Computed values

Formula & Symmetry & Case & Theory & Remark & 900 K Seebeck coefficient when doped to 1e+18 carriers per cubic centimeter [uV/K] & 900 K Seebeck coefficient when doped to 1e+19 carriers per cubic centimeter [uV/K] & 900 K Seebeck coefficient when doped to 1e+20 carriers per cubic centimeter [uV/K] & 900 K Seebeck coefficient when doped to 1e+21 carriers per cubic centimeter [uV/K] \\
\hline
CdZnSi2P4 & I-4 & p-type carriers & r2SCAN+SOC & - & 744 & 546 & 351 & 172 \\
rubidium tetrachlorogallate (RbGaCl4) & Pnma & p-type carriers & HSE06+SOC & The holes are so heavy that they may hop rather than move in bands, which the calculation assumes & 840 & 642 & 444 & 246 \\